DFT results

1. tetragonal Cu2SiO4 in I4_1/amd: PBEsol (remark: other calculations of this phase find no net moment) net magnetic moment 1.81 μB per formula unit